DFT results

PBEsol+DMFT run on cubic RhIrTa6 (space group Pm-3) finished: electronic heat capacity coefficient γ = 7.808 mJ/(mol K²)
PBEsol+DMFT run on Nb3PtO8 (space group Cm) finished: electronic heat capacity coefficient γ = 12.52 mJ/(mol K²)
PBEsol+DMFT run on Ti3MoCo2Si2Ge (space group Amm2) finished: electronic heat capacity coefficient γ = 20.718 mJ/(mol K²)
PBEsol+DMFT run on rhombohedral Mn3CrHf2 (space group R-3m), +1.2% biaxial strain in the (10-10) plane finished: electronic heat capacity coefficient γ = 37.146 mJ/(mol K²)